Computed values

- monoclinic Nb2CN in No. 12: DFT-PBE cell volume V 177.2 Å³, number of formula units Z 4
- tetragonal Mg4SnSb in No. 123: DFT-r2SCAN cell volume V 157.4 Å³, number of atoms in the cell 6